Q: What does VASP (PBEsol) give for CuGaSe2 (dopant: Li, doping density: 10^19/cm³, growth: 600 °C at anion share 1 and Cu share 1)?
A: The acceptor level is 0.0408 eV.

Q: What does our DFT code (r2SCAN) give for a solid solution of 20 mol% WS2 in MoS2, Ti-doped at a level of 10^17.5 cm⁻³, after growth at 1025 °C with anion share 0.7?
A: The acceptor level is 0.218 eV, the log10 of the solubility per cm³ is 19.03 and the supersaturation is -0.479 eV.